[r2SCAN+rVV10] C2H10Ga2Ge4N2O12 (P-1): elastic constant C11 = 102 GPa, elastic constant C12 = 32.7 GPa, elastic constant C13 = 45.1 GPa, elastic constant C22 = 69.5 GPa, elastic constant C23 = 23.4 GPa, elastic constant C33 = 96.9 GPa
[DFT (LDA)] ordered MgS0.25Te0.75 (Cm), under biaxial strain of +1% in the (001) plane: strain energy per atom = 0.887 meV/atom, mean in-plane normal stress in the tension-positive convention = 0.471 GPa
[r2SCAN + SOC] InSbS4 (P2/m) (remark: The undoped crystal's own electrons and holes change the coefficient by 10 μV/K or more up to 10¹⁸ per cm³ at 600 K and up to 10¹⁹ at 900 K, and the second set's often at heavier doping and lower temperature too. Those values, of which some even have their sign reversed, hang on the gap, and on giving electrons and holes the same relaxation time. r2SCAN usually makes a gap too narrow. HSE06 gives these bands a gap of 1.13 eV): S_undoped(300 K) with DOS scattering = -436 μV K⁻¹, S_undoped(600 K) with DOS scattering = -337 μV K⁻¹, S_undoped(900 K) with DOS scattering = -296 μV K⁻¹
[r2SCAN+rVV10] C3H8ON2 (P21212): average Bader volume of C = 7.2 Å3, average Bader volume of H = 5.7 Å3, average Bader volume of O = 16.8 Å3, average Bader volume of N = 14.0 Å3
[DFT-r2SCAN] Nb4InB2S (P-6m2): formation energy per atom = -0.76 eV/atom
[r2SCAN+rVV10] RbAcVS4 (P21/m): mean V spin magnetic moment including the spin polarization it induces = 1 Bohr magnetons
[DFT-r2SCAN] VNiSb (P4/nmm): n(Sb 5p) per atom summed over filled states = 3.6, band center ε_5p − EF of occupied Sb states = -3.98 eV
[DFT-r2SCAN] Nb3Cr3N (Fd-3m), Si in dilute solid solution (remark: it replaces Cr; with a chemical potential of 0.0 eV for the replaced atom): heat of solution ΔH_sol from the pure element = -2.16 eV
[DFT-r2SCAN] γ-eucryptite (LiAlSiO4) (Pc): formation energy per atom = -3.01 eV/atom [experimental value: LiAlSiO4 (eucryptite): formation enthalpy -2123.3 kJ/mol, or -3.1438 eV/atom (298.15 K)]
[DFT (LDA)] Cu2SnS3 (Imm2) (remark: doubtful: it includes the strain energy of another functional's geometry): formation energy per atom = -0.43 eV/atom [experimental value: Cu2SnS3 (phase not stated): formation enthalpy -0.45567 eV/atom (298 K, from measured reaction enthalpy plus reference data)]
[DFT-PBEsol] TiCu4 (I4/m): C33 = 193.4 GPa, C44 = 97.73 GPa, Voigt-Reuss-Hill Poisson ratio ν_VRH = 0.343, vL (polycrystal) = 5.391 km/s, polycrystalline transverse sound velocity = 2.638 km/s, θD from elastic constants = 383.8 K
[DFT-PBEsol] MgCd3S4 (R3m): minimum optical phonon frequency ω_min at the Γ point (imaginary modes negative) = 33.84 cm⁻¹
[r2SCAN+rVV10 with HSE06 band edges] I-42d AgInS2(103) on I-42d AgGaSe2(103), fit 4 (remark: not checked against measurements): VBO (AgInS2 relative to AgGaSe2) = -0.34 eV, CBO (AgInS2 relative to AgGaSe2) = -0.27 eV
[DFT-r2SCAN] LaAlIrO6 (P-31c): n(Ir 5d) per atom summed over filled states = 6.0, Ir 5d-band center vs. VBM (occupied states) = -4.93 eV, n(O 2p) per atom summed over filled states = 4.9, O 2p-band center vs. VBM (occupied states) = -3.04 eV
[DFT-r2SCAN] Ni4AuSe8 (F-43m): average Bader volume of Ni = 10.6 Å3, average Bader volume of Au = 25.3 Å3, average Bader volume of Se = 24.2 Å3
[DFT-r2SCAN] Cu12InSn2 (I4/m): formation energy per atom = 0.03 eV/atom
[DFT-r2SCAN] Hf4CN3 (Pm-3m): real part of the dielectric function at 633 nm = -11, ε″(633 nm) = 2.9
[r2SCAN+rVV10 shifted to the HSE06 gap] RbBiBe2Cl8 (R-3): n∞ = 1.88, ε_inf = 3.53, index of refraction at 589 nm = 1.93, long-wavelength refractive-index anisotropy = 0.017, double refraction for 589 nm light = 0.021, Abbe number Vd = 24
[r2SCAN+rVV10 with HSE06 band edges] ScAl3N4(010) [Cm] [wurtzite (11-20)] on top of NaMgF3(010) [Pnma]: VBO (ScAl3N4 relative to NaMgF3) = 4.26 eV, CBO (ScAl3N4 relative to NaMgF3) = -0.31 eV
[DFT-HSE06] RuOs2Al2Ge3 (P-4n2): formation energy per atom = -0.44 eV/atom
[r2SCAN+rVV10] Mg6GaGe2 (Immm): majority-minus-minority spin polarisation of the current = 0.00 %, vF (rms) = 6.02 10⁵ m/s, minimum plasma energy ħω_p over all directions = 3.14 eV, ρλ product = 28.5 10⁻¹⁶ Ω m², (ρλ)_min (best transport axis) = 24.7 10⁻¹⁶ Ω m², worst-axis ρλ product = 31.5 10⁻¹⁶ Ω m²
[DFT-r2SCAN] YScN2 (Pmmn), +1.5% biaxial (001) strain at constant perpendicular cell length (remark: doubtful: two programs disagree under PBEsol): minimum optical phonon frequency ω_min at the Γ point (imaginary modes negative) = 59.78 cm⁻¹
[DFT-HSE06] Cu2CdSnSe3S (Cm), substitutional fluorine on the sulfur site (F_S): ε(+1/0) − Ev = 0.74 eV, Ec − ε(+1/0) = 0.00 eV
[r2SCAN+rVV10] Ca(SCN)2·2H2O (Pnma): principal EFG component Vzz at the Ca site = -2.58 ×10²¹ V/m², electric field gradient asymmetry η at the calcium nucleus = 0.65, size of the Ca NMR quadrupolar coupling CQ = 2.54 MHz, position of the highest-frequency peak in the calcium NQR spectrum = 0.520 MHz, principal EFG component Vzz at the O site = -13.6 ×10²¹ V/m², electric field gradient asymmetry η at the oxygen nucleus = 0.80